With PET-OMAD-S (machine-learned potential), we obtain for Ba2ZrSnO6 (I4/m) a lowest optical phonon frequency at Γ (imaginary shown as negative) of 41.73 cm⁻¹, a coefficient of linear expansion at 300 K averaged over the three principal axes of 8.853 10⁻⁶/K, an in-plane (⊥ c) coefficient of linear thermal expansion at 300 K of 8.683 10⁻⁶/K, a linear thermal expansivity along c at 300 K of 9.192 10⁻⁶/K, a Grüneisen coefficient at a temperature of 300 K of 1.666 and a heat capacity at constant pressure (300 K) of 211.2 J/(mol K). With DFT (r2SCAN), we obtain for PtCu2Al (P4/mmm) a lowest optical phonon frequency at Γ (imaginary shown as negative) of 126.5 cm⁻¹, a coefficient of linear expansion at 300 K averaged over the three principal axes of 12.16 10⁻⁶/K, a Grüneisen coefficient at a temperature of 300 K of 2.201, a heat capacity at constant pressure (300 K) of 96.56 J/(mol K) and a standard entropy at 298.15 K of 131.56 J/(mol K). Calculations on LaInS₂ (#166) with DFT (PBEsol) yield a lowest optical phonon frequency at Γ (imaginary shown as negative) of 48.48 cm⁻¹, a ⟨ε_∞⟩ of 8.190, a coefficient of linear expansion at 300 K averaged over the three principal axes of 18.72 10⁻⁶/K, a Grüneisen coefficient at a temperature of 300 K of 1.705, a heat capacity at constant pressure (300 K) of 98.56 J/(mol K) and a standard entropy at 298.15 K of 168.00 J/(mol K). With DFT (r2SCAN), we obtain for otavite (CdCO3) (R-3c) (at 1.5 GPa) a lowest optical phonon frequency at Γ (imaginary shown as negative) of 84.25 cm⁻¹, a coefficient of linear expansion at 300 K averaged over the three principal axes of 6.573 10⁻⁶/K, a Grüneisen coefficient at a temperature of 300 K of 0.898, a heat capacity at constant pressure (300 K) of 80.45 J/(mol K) and a standard entropy at 298.15 K of 95.40 J/(mol K). Measurements on CdCO3 (R-3c) at ambient pressure find a heat capacity of 82 J/(mol K) (298 K) and a standard entropy of 105.4 J/(mol K) (298 K). Measurements on CdCO3 (calcite type, R-3c) at ambient pressure find a linear thermal expansion coefficient of 18.98 10⁻⁶/K (along c, 298 K). Calculations on MoNi2Al (P4/mmm) with DFT (PBEsol) yield a lowest optical phonon frequency at Γ (imaginary shown as negative) of 165.6 cm⁻¹, a coefficient of linear expansion at 300 K averaged over the three principal axes of 9.765 10⁻⁶/K, a Grüneisen coefficient at a temperature of 300 K of 1.975, a heat capacity at constant pressure (300 K) of 94.40 J/(mol K) and a standard entropy at 298.15 K of 111.88 J/(mol K). Calculations on HfSnO₄ (#11) with DFT (PBEsol) yield a lowest optical phonon frequency at Γ (imaginary shown as negative) of 78.11 cm⁻¹, a coefficient of linear expansion at 300 K averaged over the three principal axes of 7.881 10⁻⁶/K, a Grüneisen coefficient at a temperature of 300 K of 1.369, a heat capacity at constant pressure (300 K) of 114.60 J/(mol K) and a standard entropy at 298.15 K of 115.32 J/(mol K). Calculations on ordered Si₀.₈₇₅Sn₀.₁₂₅ (#121) with PET-OMAD-S (machine-learned potential) yield a lowest optical phonon frequency at Γ (imaginary shown as negative) of 94.65 cm⁻¹, a coefficient of linear expansion at 300 K averaged over the three principal axes of 1.722 10⁻⁶/K, a Grüneisen coefficient at a temperature of 300 K of 0.256, a heat capacity at constant pressure (300 K) of 20.77 J/(mol K) and a standard entropy at 298.15 K of 23.54 J/(mol K). With DFT (PBEsol), we obtain for ordered CoGa₀.₅Al₀.₅ (#225) a lowest optical phonon frequency at Γ (imaginary shown as negative) of 229.2 cm⁻¹, a coefficient of linear expansion at 300 K averaged over the three principal axes of 10.23 10⁻⁶/K, a Grüneisen coefficient at a temperature of 300 K of 1.845, a heat capacity at constant pressure (300 K) of 46.00 J/(mol K) and a standard entropy at 298.15 K of 50.10 J/(mol K).